Calculations on Fe4W2O9 (C2/c) with r2SCAN+U yield a mass density of 7.17 g/cm³.